DFT results

| Formula | Symmetry | Method | ρ [g/cm3] | Cohesive energy Ec [eV per atom] |
|---|---|---|---|---|
| CuVO3 | No. 12 | DFT-r2SCAN | 4.86 | 5.27 |